formula  space group  functional  result
AgSnF6  P-1  DFT-r2SCAN  electron mass parallel to the a-axis 7.6 m_e
BaV2O5(SeO3)  Pnma  DFT-r2SCAN  electron effective mass along the b axis 0.95 m_e; electron mass parallel to the a-axis 15 m_e; electron m* (∥ c) 20 m_e
monoclinic barium bismuth oxyborate  P2₁/m, No. 11  DFT-r2SCAN  electron mass parallel to the a-axis 0.44 m_e; electron effective mass along the b axis 0.59 m_e; me* (⊥ ab) 3.5 m_e
hexagonal FrScPo₂  P6₃/mmc, No. 194  r2SCAN+rVV10  in-plane electron effective mass m*ab 0.57 m_e; electron m* (∥ c) 0.79 m_e